Simulation summary

crystal & space group & method & remark & result \\
\hline
InSb-IV & #63 & PBEsol & - & unit-cell volume 648.3 Å³; number of formula units Z 12; volume per atom 27.01 Å³ \\
L12 SnNi3 & Pm-3m & PBEsol & - & unit-cell volume 49.76 Å³; number of atoms in the cell 4 \\
Mg3Sb2 & P-3m1 & r2SCAN & - & unit-cell volume 130.9 Å³; number of formula units Z 1 \\
GeAs4STe6 & #164 & LDA & - & unit-cell volume 309.5 Å³; number of formula units Z 1 \\
W5Ag3 & #35 & PBEsol & - & unit-cell volume (16 atoms) 256.2 Å³ \\
A15 Nb3Pb & - & PBE & - & unit-cell volume 155.0 Å³; number of formula units Z 2; volume per atom 19.38 Å³ \\
CoAl2 & P-3m1 & PET-OMat-S (machine-learned potential) & - & unit-cell volume (3 atoms) 40.95 Å³ \\
Co6PdPt & #187 & r2SCAN & - & unit-cell volume (8 atoms) 95.52 Å³; volume per atom 11.94 Å³ \\
Gd2Al3Si & #166 & r2SCAN & - & unit-cell volume (hexagonal axes, Z = 3) 353.3 Å³ \\
Mo3Co3Ag2 & Pmm2 & PBEsol & - & unit-cell volume (Z = 1) 111.1 Å³ \\
hexagonal FeNiGe & - & PET-OMat-S (machine-learned potential) & not the ground state & unit-cell volume (Z = 2) 72.85 Å³ \\
Ti3Zn & #139 & PBEsol & - & unit-cell volume 124.7 Å³; number of atoms in the cell 8; volume per atom 15.58 Å³ \\